Computed values

formula; space group; functional; cell volume V [Å³]; number of formula units Z
MgSnAs2; Ima2; PBEsol; 359.3; 4